TM gives bismuth oxyselenide [I4/mmm] a unit cell volume of 183.8 Å³ and a number of atoms in the cell of 10.